Q: What does HSE06+SOC give for mobile holes (h⁺) in Ga₃AsTeSe₂ in Cm, No. 8?
A: The thermoelectric power at 900 K and a carrier density of 1e+18 cm⁻³ is 542 μV K⁻¹, the thermoelectric power at 900 K and a carrier density of 1e+19 cm⁻³ is 408 μV K⁻¹, the thermoelectric power at 900 K and a carrier density of 1e+20 cm⁻³ is 220 μV K⁻¹ and the thermoelectric power at 900 K and a carrier density of 1e+21 cm⁻³ is 74 μV K⁻¹.

Q: What does HSE06+SOC give for free carriers (electrons) in IO₂F in P2₁2₁2₁, No. 19?
A: The thermoelectric power at 900 K and a carrier density of 1e+18 cm⁻³ is -656 μV K⁻¹, the thermoelectric power at 900 K and a carrier density of 1e+19 cm⁻³ is -458 μV K⁻¹, the thermoelectric power at 900 K and a carrier density of 1e+20 cm⁻³ is -262 μV K⁻¹ and the thermoelectric power at 900 K and a carrier density of 1e+21 cm⁻³ is -100 μV K⁻¹.